Calculated properties

We ran r2SCAN+rVV10 on SrCoP (P4/nmm) and found that its reflectance at 450 nm is 39 %, its reflectance at 550 nm is 39 %, its reflectance at 633 nm is 47 % and its reflectance at 650 nm is 47 %.
When a two-dimensional structure of 1T-TaS$_{2}$ (3L) is calculated with rev-vdW-DF2, the cleavage energy E$_{cl}$ is 0.44 J m⁻².
When Ca$_{2}$Ag$_{4}$Zn$_{3}$In (P$\bar{4}$m2) is calculated with r²SCAN, the unscreened Drude plasma frequency ħω_p is 5.58 eV, the lowest unscreened intraband plasma energy over electric-field directions is 3.65 eV, the lowest bulk plasmon energy is 9.99 eV, the plasmonic quality factor −ε$_{1}$/ε$_{2}$ at 633 nm is 2.3, the solar absorptance α$_{s}$ (opaque) is 18 % and the visible transmittance T$_{vis}$ at a film thickness of 10 nm is 40 %.
We ran r2SCAN+U on MnOs2O6 (P-31m) and found that its stabilization energy of the most stable spin configuration found, collinear or not, relative to the trial's own configuration is 11.0 meV per magnetic atom, its energy lowering due to spin noncollinearity with the structure frozen is 9.0 meV per magnetic atom, its angle between the closest noncollinear magnetic moments is 96 °, its energy lowering from the most stable collinear to a non-collinear spin structure is 11.0 meV per magnetic atom, its noncoplanar energy gain ΔE vs. the lowest collinear or coplanar spin arrangement is 0.0 meV per magnetic atom and its ΔE = E(FM) − E(lowest order, noncollinear included) is 214 meV per magnetic atom.